Simulation summary

* Sr8MgCu2 [C2/m]: r²SCAN energy above hull 107 meV/atom, cohesive energy 2.11 eV/atom, states at Fermi level 0.88 per eV per atom, unenhanced Sommerfeld coefficient 23.0 mJ/(mol K²), density 3.11 g/cm³
* Pd4PtAg4 [I4/mmm], +1% uniaxial strain along [001]: PBEsol+DMFT electronic heat capacity coefficient γ 10.008 mJ/(mol K²)
* Cu3Sn-based alloy with site fractions of 9/30 Ag on the Cu sublattice and 1/10 Ga on the Sn sublattice: r²SCAN (remark: it fails the test of stability) volume change on forming from the elements -7.07 %, heat of formation 0.0221 eV/atom, energy above competing phases 0.055 eV/atom
* HfRu4VN6 [P3m1]: PBEsol+DMFT electronic heat capacity coefficient γ 11.84 mJ/(mol K²)
* In3GaS4 [Pm]: PET-OMAD-S (machine-learned potential) mean linear thermal expansion coefficient at 300 K 4.327 10⁻⁶/K, mean Grüneisen parameter at 300 K 0.154, heat capacity at constant pressure at 300 K 185.12 J/(mol K), entropy at 298.15 K 274.24 J/(mol K)
* MgHf3N4 [Pm-3m]: r2SCAN, harmonic ratio of the lowest phonon gap's upper edge to its lower (1 if there is no gap) by r2SCAN 1.54, zero-point energy by r2SCAN 65.2 meV per atom, vibrational entropy at 298 K by r2SCAN 156.0 J/(mol K)
* CoPtGeSi [Pmc2_1], +5.4% shear strain between [001] and [100]: PBEsol+DMFT electronic heat capacity coefficient γ 2.728 mJ/(mol K²)
* Y2NiSnSe6 [P21/c]: PET-OMat, harmonic, at constant volume, on a structure that the potential relaxed and DFT didn't harmonic heat capacity at 298 K by a learned potential 241 J/(mol K)
* Ti2V11 [R-3m]: r²SCAN energy above hull 94 meV/atom, cohesive energy 4.59 eV/atom, states at Fermi level 1.06 per eV per atom, unenhanced Sommerfeld coefficient 32.6 mJ/(mol K²), density 5.88 g/cm³
* Y3Ir2Zn9 [Immm]: r²SCAN energy above hull 33 meV/atom, cohesive energy 3.32 eV/atom, states at Fermi level 0.58 per eV per atom, unenhanced Sommerfeld coefficient 19.3 mJ/(mol K²), density 8.55 g/cm³, formation energy with spin-orbit coupling -0.467 eV/atom
* Lu3TiSn2N2 [P3m1]: PBEsol+DMFT electronic heat capacity coefficient γ 9.280 mJ/(mol K²)
* nitrogen trifluoride (NF3) [P6_3mc]: a learned potential, harmonic, at constant volume, on a structure that the potential relaxed and DFT didn't harmonic heat capacity at 298 K by a learned potential 69.2 J/(mol K)
* Zr2BeP [P2_1/m]: r²SCAN energy above hull 0.0 meV/atom, cohesive energy 5.68 eV/atom, states at Fermi level 0.47 per eV per atom, unenhanced Sommerfeld coefficient 4.44 mJ/(mol K²), density 5.75 g/cm³
* LaHf2Ir2 [I4/mmm]: r²SCAN energy above hull 0.0 meV/atom, cohesive energy 7.08 eV/atom, states at Fermi level 0.84 per eV per atom, unenhanced Sommerfeld coefficient 9.90 mJ/(mol K²), density 13.04 g/cm³, formation energy with spin-orbit coupling -0.910 eV/atom
* scandium monocarbide (ScC) [Pnma]: r2SCAN with the coupling to phonons Sommerfeld coefficient γ in r2SCAN 1.75 mJ/(mol K²) [measured: ScC (Fm-3m): Sommerfeld coefficient 6 mJ/(mol K²) (low-temperature specific heat)]
* AgAlSe2 [P42/m]: PBEsol entropy at 298.15 K 163.68 J/(mol K)
* Rb3Pd2O4 [Cmcm]: r²SCAN energy above hull 0.0 meV/atom, cohesive energy 3.55 eV/atom, states at Fermi level 0.39 per eV per atom, unenhanced Sommerfeld coefficient 8.37 mJ/(mol K²), density 5.06 g/cm³
* a-Al0.74Y0.16B0.1O0.614N0.59: r2SCAN+rVV10 (remark: a learned potential made the glass) vibrational entropy at 300 K 1.65 k_B per atom, zero-point energy 91.7 meV/atom
* Ti3NbAl2C2 [P3m1]: r2SCAN+DMFT at 600 K with a fixed double counting magnetic ions' share of the states at the poorer edge of the gap by DMFT, taken as 0 if there is no gap or a wide band sets it 0.00 %, electronic heat capacity coefficient by DMFT 6.08 mJ/(mol K²)
* BaSn3S4 [Pm]: r2SCAN+rVV10, harmonic ratio of the lowest phonon gap's upper edge to its lower (1 if there is no gap) by r2SCAN 1.07, zero-point energy by r2SCAN 27.4 meV per atom, vibrational entropy at 298 K by r2SCAN 308.8 J/(mol K)
* Co2Pt2Ni3 [C2/m], +0.8% uniaxial strain along [010]: PBEsol+DMFT electronic heat capacity coefficient γ 106.75 mJ/(mol K²)
* Ca2RuRhN2 [Pmmm]: PBEsol+DMFT electronic heat capacity coefficient γ 9.552 mJ/(mol K²)
* Ba2Cu2P2Te2O13 [C2/c]: r²SCAN isochoric heat capacity (50 K) 92 J/(mol K), isochoric heat capacity (100 K) 193 J/(mol K), isochoric heat capacity (200 K) 313 J/(mol K), isochoric heat capacity (298 K) 384 J/(mol K), isochoric heat capacity (600 K) 472 J/(mol K), isochoric heat capacity (1000 K) 504 J/(mol K)
* SrMn3(PO4)3 [Imma]: r2SCAN+U isochoric heat capacity (50 K) 48 J/(mol K), isochoric heat capacity (100 K) 139 J/(mol K), isochoric heat capacity (200 K) 255 J/(mol K), isochoric heat capacity (298 K) 323 J/(mol K), isochoric heat capacity (600 K) 416 J/(mol K), isochoric heat capacity (1000 K) 450 J/(mol K)